{"formula": "rhombohedral Ca₂ZrNi₉", "sg": "R3̄m", "xc": "DFT-r2SCAN", "magnetisation [T]": 0.16, "spin polarisation at Fermi level [%]": -30}
{"formula": "tetragonal La₅Cu₂Zn", "sg": "I4/mcm", "xc": "DFT-r2SCAN", "magnetisation [T]": 0.036, "spin polarisation at Fermi level [%]": 1}
{"formula": "orthorhombic La₅Al₂Te₂", "sg": "Cmce", "xc": "r2SCAN+rVV10", "magnetisation [T]": 0.11, "spin polarisation at Fermi level [%]": 22}
{"formula": "triclinic Ba₄Sr₅Ca₃", "sg": "P1̄", "xc": "DFT-r2SCAN", "magnetisation [T]": 0.005, "spin polarisation at Fermi level [%]": -9}
{"formula": "orthorhombic K₂LiMnAs₂", "sg": "Ibam", "xc": "r2SCAN+rVV10", "magnetisation [T]": 0.31, "spin polarisation at Fermi level [%]": 100}
{"formula": "cubic ZrFe₄Zn", "sg": "F4̄3m", "xc": "DFT-r2SCAN", "magnetisation [T]": 1.18, "spin polarisation at Fermi level [%]": -65}
{"formula": "C28H46Mn", "sg": "P-1", "xc": "r2SCAN+rVV10", "magnetisation [T]": 0.020}
{"formula": "monoclinic Cs₃Np₂OCl₁₀", "sg": "C2/m", "xc": "r2SCAN+U", "magnetisation [T]": 0.10}
{"formula": "cubic ScNi₅", "sg": "F4̄3m", "xc": "DFT-r2SCAN", "magnetisation [T]": 0.36, "spin polarisation at Fermi level [%]": -79}
{"formula": "Cr4SnSe8", "sg": "F-43m", "xc": "DFT-r2SCAN", "magnetisation [T]": 0.46}
{"formula": "orthorhombic Fe₄Ni", "sg": "Fmmm", "xc": "DFT-r2SCAN", "magnetisation [T]": 2.31, "spin polarisation at Fermi level [%]": -66, "expt.": "Fe0.8Ni0.2 (alloy): saturation moment per atom = 2.22 μB"}
{"formula": "rhombohedral RbCeBe₂Cl₈", "sg": "R3̄", "xc": "r2SCAN+U", "magnetisation [T]": 0.037}
{"formula": "monoclinic C₆H₆CoN₈O₄", "sg": "C2/c", "xc": "r2SCAN+rVV10", "magnetisation [T]": 0.15}
{"formula": "CaIrO3-type Fe₂O₃", "xc": "r2SCAN+U", "magnetisation [T]": 0.00, "lead of parallel spins over the best other order [meV per magnetic atom]": -174, "expt.": "Fe2O3 (maghemite (γ)): saturation magnetisation = 0.5 T"}
{"formula": "monoclinic CuVTe₂", "sg": "P2₁/m", "xc": "DFT-r2SCAN", "magnetisation [T]": 0.25, "spin polarisation at Fermi level [%]": 81}
{"formula": "orthorhombic KCu₂Cl₄", "sg": "Fddd", "xc": "r2SCAN+U+rVV10", "magnetisation [T]": 0.070, "spin polarisation at Fermi level [%]": -100}
{"formula": "tetragonal U₂Co₂Sn", "sg": "P4/mbm", "xc": "DFT-r2SCAN", "magnetisation [T]": 0.37, "spin polarisation at Fermi level [%]": 26}